cubic perovskite RbMgF$_{3}$ (space group Pm-3m, #221) by HSE06 -> calculated electronic band gap 9.65 eV
Li$_{2}$Th(CN$_{2}$)$_{3}$ (space group P6$_{3}$22, #182) by HSE06 -> calculated electronic band gap 4.92 eV